[MACE-MPA-0 (machine-learned potential)] FeRh₄ZnIn₂ (P4/mmm, tetragonal): bulk elastic modulus = 163 GPa
[DFT-PBEsol] Ag3Tl3TeSe5 (Cm): bulk elastic modulus = 63 GPa
[rVV10] ScSiTe₃ (P3̄1m, trigonal): bulk elastic modulus = 28 GPa
[r²SCAN+rVV10] BiZnO₂F (P2₁/m, monoclinic): bulk elastic modulus = 53 GPa
[r²SCAN+U] SrCaMnTiO₆ (P2₁, monoclinic): bulk elastic modulus = 191 GPa
[DFT (r2SCAN)] SrAu₅ (P6/mmm, hexagonal): bulk elastic modulus = 103 GPa
[DFT (r2SCAN)] Mg₂Pt₂Zn₃ (C2/m, monoclinic): bulk elastic modulus = 94 GPa
[DFT-PBEsol] ordered In₂P₀.₅As₀.₅Bi (P4̄2m, tetragonal): bulk elastic modulus = 46 GPa